Computed values

* Li3PO2F4 in Ama2, no. 40: HSE06 total spin moment 0.00 μB/formula unit
* Zr3Si2 in P4/mbm, no. 127: PBEsol total spin moment 0.00 μB/formula unit
* Cu2Ru in Fm-3m, no. 225: PBE (remark: another spin order may be lower) total spin moment 1.80 μB/formula unit
* Lu7GeNb7WO32 in P1, no. 1: r2SCAN total spin moment 0.00 μB/formula unit
* IrGd in Pm-3m, no. 221: r2SCAN total spin moment 6.87 μB/formula unit
* CuRb17C18O18N18 in C2, no. 5: r2SCAN total spin moment 0.00 μB/formula unit
* Be2Ge2AsP3 in C2, no. 5: HSE06 total spin moment 0.00 μB/formula unit
* Ge2MnTe4 in R3m, no. 160: LDA (remark: another spin order may be lower) total spin moment 3.20 μB/formula unit
* Fe3H in I4/mmm: r2SCAN total spin moment 7.85 μB/formula unit
* YbLu2O4 in Cmcm: r2SCAN total spin moment 0.00 μB/formula unit
* CaV7O8 in C2/m: r2SCAN+U total spin moment 0.00 μB/formula unit
* orthorhombic Ba2SiO4: r2SCAN total spin moment 0.00 μB/formula unit
* ZnCd2HgSb4 in P21, no. 4: r2SCANh total spin moment 0.00 μB/formula unit
* CrMgH6 in R-3, no. 148: PBEsol+SOC (remark: another spin order may be lower) total spin moment 2.03 μB/formula unit
* ZnLi2GeS4 in Pmn21, no. 31: HSE06 total spin moment 0.00 μB/formula unit
* Ba3In3Ge2TaO14 in P321, no. 150: HSE06 total spin moment 0.00 μB/formula unit
* ZrI2 in R3m, no. 160: vdW-DF3-opt2 total spin moment 0.00 μB/formula unit
* UK4O5 in I4/m, no. 87: HSE06 total spin moment 0.00 μB/formula unit
* Cs2KYH6 in Fm-3m: PBE0 total spin moment 0.00 μB/formula unit
* K3HS in P21/m, no. 11: r2SCAN+rVV10 total spin moment 0.00 μB/formula unit
* PdSeS in P212121, no. 19: r2SCAN+rVV10 total spin moment 0.00 μB/formula unit
* FeSr2O3 in Immm, no. 71: HSE06 (remark: other calculations of this phase find no net moment) total spin moment 4.00 μB/formula unit
* GaMgLaTe4 in I222, no. 23: r2SCAN+rVV10 total spin moment 0.00 μB/formula unit
* Y2TmO3BrCl2 in P-3m1, no. 164: r2SCAN+D4 (remark: 4f moments left out) total spin moment 0.00 μB/formula unit